crystal  symmetry  system  functional  result
tetragonal Fe7Ga  I4/mmm  -  r2SCAN, at 300 K with vibrations  vibrationally corrected r²SCAN volume at 300 K 12.03 Å^3/atom
hexagonal Mg2Ni3Al  P6_3/mmc  -  r2SCAN  average volume per atom 13.5 Å^3/atom
tetragonal LaCoGa2Bi  P4/mmm  -  r2SCAN  D_calc 8.009 g/cm³; nearest-neighbor distance averaged over all atoms 2.590 angstrom; cell length a 4.713 angstrom; c-axis lattice parameter 5.098 angstrom; avg. distance from Ga to its 2 NNs 2.357 angstrom
SrFeRuGe2  I-4m2  -  r2SCAN  average interband contribution to Im(ε) in the 800–2500 nm range 20
monoclinic Ac2SbH3  C2/m  -  r2SCAN  E_hull 21 meV atom⁻¹; energy of cohesion 3.70 eV per atom; D_calc 7.55 g/cm³; heat of formation with spin-orbit effects included -0.934 eV per atom
Ti2AlSn3  Amm2  -  r2SCAN  real relative permittivity (n² − k²) at 633 nm 11; Im(ε) at 633 nm 23
hexagonal Ba4Nb2O9  P6_3/m  electrons  r2SCAN with spin–orbit coupling  absolute Seebeck coefficient S(T = 900 K) at doping level N = 1e+18 cm⁻³ -742 μV/K; absolute Seebeck coefficient S(T = 900 K) at doping level N = 1e+19 cm⁻³ -543 μV/K; absolute Seebeck coefficient S(T = 900 K) at doping level N = 1e+20 cm⁻³ -346 μV/K; absolute Seebeck coefficient S(T = 900 K) at doping level N = 1e+21 cm⁻³ -155 μV/K
tetragonal Mn3Rh4Ge  I4/mmm  -  r2SCAN  plasma frequency ω_p 3.76 eV; rms band velocity at the Fermi level 3.81 ×10⁵ m/s; ρ_0λ product 15.9 ×10⁻¹⁶ Ω m²; lowest free-carrier plasma energy 3.48 eV; plasma frequency along the direction where it is highest 3.89 eV; ρλ product along the best axis 15.6 ×10⁻¹⁶ Ω m²